* IrP3O9 (Cc, #9): r2SCAN hull distance 7 meV per atom, cohesion energy 5.23 eV/atom, mass density 4.53 g/cm³, ΔHf (incl. SOC) -1.942 eV/atom
* CaAgAlF6 (P-31c): r2SCAN hull distance 61 meV per atom, cohesion energy 4.88 eV/atom, mass density 3.84 g/cm³
* MgSe2O6F2 (P-3, #147): r²SCAN+rVV10 hull distance 74 meV per atom, cohesion energy 3.78 eV/atom, mass density 3.35 g/cm³
* BaS (Pm-3m): r²SCAN+rVV10 hull distance 158 meV per atom, cohesion energy 4.94 eV/atom, mass density 5.08 g/cm³; vs measured: BaS (Fm-3m): cohesive energy = 226 kcal/mol (298 K); BaS (cubic, Fm-3m): density = 4.3 g/cm³ (293 K)
* CuRhF5 (C2/c): r²SCAN+U+rVV10 hull distance 134 meV per atom, mass density 5.03 g/cm³
* Na2CaPbF8 (Pmmm, #47): r2SCAN hull distance 47 meV per atom, cohesion energy 4.12 eV/atom, mass density 4.71 g/cm³, ΔHf (incl. SOC) -2.922 eV/atom
* Cs2KNp2O7 (P-1, #2): r²SCAN+U hull distance 31 meV per atom, mass density 6.65 g/cm³
* Ca3HfZr2N6 (C2/m, #12): r2SCAN hull distance 1 meV per atom, cohesion energy 6.18 eV/atom, mass density 5.93 g/cm³, ΔHf (incl. SOC) -1.783 eV/atom